Q: What does r2SCAN+rVV10 give for a-ZnO-In2O3 (molar ratio 76.5:23.5) (remark: a learned potential made the glass; this method failed its lab check; its conductivities tend to be low)?
A: The Allen-Feldman thermal conductivity at 600 K is 0.853 W/(m K).

Task: estimate the MS0 result for intermetallic Sc4RuAg3 [P4/mmm, tetragonal].
Answer: heat of formation -0.48 eV per atom

Q: What does r2SCAN+rVV10 give for Pt(111)/HoMg(100), lattice match 4?
A: The work of separation is 4.90 J m-2, the shortest interfacial contact distance is 2.60 Å and the work function of Pt minus that of HoMg is 2.84 eV.

Q: What does r2SCAN+rVV10 shifted to the HSE06 gap give for SnMnHgCuSe4 [I-4, tetragonal]?
A: The calculated absorption onset relative to the band gap is 0.07 eV, the absorption threshold for vertical transitions at α = 10 μm⁻¹ is 0.53 eV, the coefficient of direct absorption for 589 nm light is 21 per μm and the ideal solar conversion efficiency of a 0.5 micron thick PV cell without phonon-assisted absorption is 11.7 %.

Q: What does r2SCAN give for the neutral H interstitial in intermetallic Sc3RhPd2Ga3 [P-62m, hexagonal] (27-atom cell, μi = μi(pure element))?
A: The defect formation energy is 0.08 eV.

Q: What does strained cells' levels (r2SCAN, without spin-orbit coupling) give for Rb2SnP2 (rubidium tin phosphide) [Ibam, orthorhombic]?
A: The hole deformation potential is 1.2 eV.

Task: estimate the r2SCAN+rVV10 result for KPuS2 (potassium plutonium sulfide) [R-3m, rhombohedral].
Answer: minimum Pu–S interatomic distance 2.82 Å and minimum K–S interatomic distance 3.20 Å

Q: What does r2SCAN give for intermetallic Zr2Zn16In [R3m, rhombohedral]?
A: The average interband contribution to Im(ε) in the 800–2500 nm range is 35.

Task: estimate the HSE06 result for BTe [R-3m, rhombohedral].
Answer: calculated band gap Eg 2.10 eV

Q: What does LAK give for Cs3Nb2AsSe11 [Cc]?
A: The heat of formation is -0.88 eV per atom.

Q: What does r2SCAN give for rock-salt ScN [Fm-3m] (at 600 K)?
A: The κ_lat is 17 W/(m K), the lattice thermal conductivity without isotope scattering is 17 W/(m K), the lattice thermal conductivity at a grain size of 100 nm is 13 W/(m K), the lattice thermal diffusivity (D_lat) is 5.2 mm²/s, the isochoric heat capacity per unit volume is 3.37 MJ/(m³ K) and the mode-heat-capacity-weighted average anharmonic linewidth as a percentage of frequency is 3.0.

Q: What does r2SCAN+U give for BaNpTcO6 (barium neptunium technetium oxide) [P312, trigonal]?
A: The convex hull distance ΔE_hull is 104 meV/atom and the mass per unit volume is 6.37 g/cm^3.